{"formula": "TlMnScF6", "sg": "P312", "xc": "r²SCAN+U", "sizes of spin moments (with spin-orbit coupling, Mn) [μB]": 4.28, "net spin moment (with spin-orbit coupling) [μB per formula unit]": 5.00}
{"formula": "Zn2Ge2As3P", "sg": "C2", "case": "Sb at the Ge position (SbGe)", "xc": "r²SCAN with HSE06 band edges", "unpaired electrons (charge +1)": 0.00, "unpaired electrons (charge 0)": 1}
{"formula": "amorphous Ge14Sb10As6Te70", "xc": "r²SCAN with HSE06's shift", "remark": "a learned potential made the glass; this method failed a lab check: Tauc gap, between like materials", "computed Tauc gap [eV]": 0.590}
{"formula": "rock-salt MgSe", "sg": "Fm-3m", "xc": "DD-RSH-CAM with spin-orbit coupling", "computed excess of the least direct gap over the band gap by DD-RSH-CAM [eV]": 0.99}
{"formula": "NiCo3B2", "sg": "Fmm2", "xc": "PBEsol", "net moment [μB per atom]": 0.36}
{"formula": "Sn3Se2S", "sg": "Immm", "xc": "r²SCAN+rVV10", "elastic constant (C11) [GPa]": 99.9, "elastic constant (C12) [GPa]": 13.0, "elastic constant (C13) [GPa]": 60.1, "elastic constant (C22) [GPa]": 146, "elastic constant (C23) [GPa]": 12.2, "elastic constant (C33) [GPa]": 99.3}
{"formula": "CsKSb2S4", "sg": "C2", "case": "temperature: 600, bands: hse06, doping: 21", "xc": "Boltzmann transport at a constant relaxation time (r²SCAN's bands fitted to HSE06's, with spin-orbit coupling)", "Seebeck coefficient with 10²¹ electrons per cm³ at 600 K from the bands alone [μV/K]": -123, "conductivity mass with 10²¹ electrons per cm³ at 600 K [mₑ]": 0.98, "complexity factor with 10²¹ electrons per cm³ at 600 K": 3.7, "peak power factor with electrons at 600 K for 10 fs [μW/(cm K²)]": 43.7, "peak power factor with electrons at 600 K for 10 fs along the best axis [μW/(cm K²)]": 64.4, "ratio of the best axis's peak power factor with electrons at 600 K to the worst axis's at that doping": 14.4}
{"formula": "BaAg4Ga2", "sg": "Cmmm", "xc": "r2SCAN", "width of hyperbolic range [eV]": 0.00, "mean interband ε2 from 800 to 2500 nm": 29}